Task: estimate the r²SCAN result for orthorhombic Ca12MgAg5 (space group Immm, no. 71).
Answer: average QTAIM charge of Ca 1.12 e, average QTAIM charge of Mg -2.95 e and average QTAIM charge of Ag -2.11 e